Simulation summary

According to harmonic phonons in HSE06 (as a correction to r2SCAN's), stillwellite-type BaBAsO$_{5}$ has a HSE06-calculated single-axis √⟨u²⟩ of Ba at T = 298 K of 0.093 Å and a Ba phonon band center from HSE06 of 96 cm-1.